α-VO(TeO₃), (001) slab, O-terminated, with OTe beneath by r2SCAN+U => surface formation energy 0.53 J/m^2
Cd₄ZnS₅ [No. 44] by PBEsol (remark: doubtful) => ⟨ε∞⟩ 6.386, mean long-wavelength refractive index 2.527
ScVO₂Cl₂ [No. 25] by HSE06 => computed minimum direct energy gap 2.94 eV
TiPd2 [I4/mmm] by MEAM (force field) (remark: without LO-TO splitting) => maximum zone-center phonon frequency (no LO-TO splitting) 273 cm⁻¹
FrLiMoO₄ [No. 216] by r2SCAN+U => distance to the convex hull 0.0 meV per atom, density 4.30 g cm⁻³, ΔEf with SOC -2.225 eV atom⁻¹
ScHfN₂ [No. 123] by SCAN => average DOS within approximately ±0.2 eV of the Fermi level 0.211 states/eV per atom, Fermi-surface average of vF 9.375 10⁵ m/s
Rb₂BaP₄O₁₂ [No. 82] by r2SCAN => average QTAIM charge of Rb 0.91 e, average QTAIM charge of Ba 1.71 e, average QTAIM charge of P 3.85 e, average QTAIM charge of O -1.58 e
calcium-ferrite-type CaGa₂O₄(101) surface [No. 62], terminated by O (out of GaO), with O, Ga (out of GaO) and Ca beneath, from the bulk band edges by r2SCAN => surface EA 3.59 eV
Zr₄CuZn [No. 97] by r2SCAN => atomic volume 19.5 Å^3/atom
RbK₂PtO₄ [No. 119] by r2SCAN+D3(BJ)-ATM => average DOS within approximately ±0.2 eV of the Fermi level 1.473 states/eV per atom
FrSc(SeO4)2 [P-3], O vacancy, site 2d at 1/3 2/3 0.13, in equilibrium with the phases into which the crystal would decompose by r2SCAN with HSE06 band edges (remark: further charges may be stable) => midgap formation energy 0.21 eV
Y₂PtSi [No. 38] by r2SCAN => intraband plasma frequency 2.82 eV, rms band velocity at the Fermi level 3.59 ×10⁵ m/s, bulk resistivity × electron mean free path 23.5 ×10⁻¹⁶ Ω m², smallest intraband plasma frequency 1.52 eV, highest plasma frequency ωp in any direction 3.70 eV, ρ × λ (best axis) 14.7 ×10⁻¹⁶ Ω m²